crystal & space group & functional & first phonon band gap edge ratio from r2SCAN (upper/lower, 1 when there is no gap) & r2SCAN-calculated energy of zero-point motion [meV/atom] & harmonic vibrational entropy at 298 K from r2SCAN [J/(mol K)] \\
\hline
half-Heusler ScPtSb & F-43m & r²SCAN+rVV10, harmonic & 1.33 & 30.2 & 102.6 \\